DFT results

Q: What does r2SCAN meta-GGA give for tetragonal YPt$_2$GaAl (I-4m2)?
A: The bandwidth of hyperbolic dispersion is 0.00 eV and the avg. Im ε$_{inter}$ for λ from 800 to 2500 nm is 37.

Q: What does r2SCAN meta-GGA give for monoclinic Ta$_4$Nb$_3$Au$_2$ (C2/m)?
A: The bandwidth of hyperbolic dispersion is 0.00 eV and the avg. Im ε$_{inter}$ for λ from 800 to 2500 nm is 63.

Task: estimate the r2SCAN+rVV10 result for monoclinic La$_4$P$_2$TeSe (P2/m).
Answer: bandwidth of hyperbolic dispersion 0.00 eV and avg. Im ε$_{inter}$ for λ from 800 to 2500 nm 4.9

Task: estimate the r2SCAN meta-GGA result for TaNiPd6 (I4/mmm).
Answer: bandwidth of hyperbolic dispersion 0.00 eV and avg. Im ε$_{inter}$ for λ from 800 to 2500 nm 51

Task: estimate the r2SCAN meta-GGA result for rhombohedral Ba$_2$Mg$_5$Zn$_{12}$ (R-3m).
Answer: bandwidth of hyperbolic dispersion 0.00 eV and avg. Im ε$_{inter}$ for λ from 800 to 2500 nm 71

Task: estimate the r2SCAN meta-GGA result for orthorhombic SrCuIn$_4$ (Cmcm).
Answer: bandwidth of hyperbolic dispersion 0.00 eV and avg. Im ε$_{inter}$ for λ from 800 to 2500 nm 60

Task: estimate the r2SCAN meta-GGA result for orthorhombic Sr$_2$Pt$_2$ZnAl (Ibam).
Answer: bandwidth of hyperbolic dispersion 0.00 eV and avg. Im ε$_{inter}$ for λ from 800 to 2500 nm 25

Task: estimate the r2SCAN meta-GGA result for monoclinic Zn$_2$Ga$_5$ (C2/c).
Answer: bandwidth of hyperbolic dispersion 0.00 eV and avg. Im ε$_{inter}$ for λ from 800 to 2500 nm 67

Task: estimate the r2SCAN meta-GGA result for InSn3 (Immm).
Answer: bandwidth of hyperbolic dispersion 0.00 eV and avg. Im ε$_{inter}$ for λ from 800 to 2500 nm 47

Task: estimate the r2SCAN meta-GGA result for orthorhombic LaMgAuAl$_2$ (Imm2).
Answer: bandwidth of hyperbolic dispersion 0.00 eV and avg. Im ε$_{inter}$ for λ from 800 to 2500 nm 32

Q: What does r2SCAN meta-GGA give for hcp Rh (P63/mmc)?
A: The bandwidth of hyperbolic dispersion is 0.00 eV and the avg. Im ε$_{inter}$ for λ from 800 to 2500 nm is 77.

Q: What does r2SCAN meta-GGA give for tetragonal CrRh$_2$Pd (P4/mmm)?
A: The bandwidth of hyperbolic dispersion is 0.00 eV and the avg. Im ε$_{inter}$ for λ from 800 to 2500 nm is 71.